DFT results

1. Ba2CaSeO6 (Fm-3m): DFT-LDA cell volume V 538.0 Å³, number of atoms in the cell 40, volume per atom 13.45 Å³
2. RuCoCuAl (P4mm): r2SCAN meta-GGA cell volume 49.02 Å³, number of formula units Z 1, volume per atom 12.26 Å³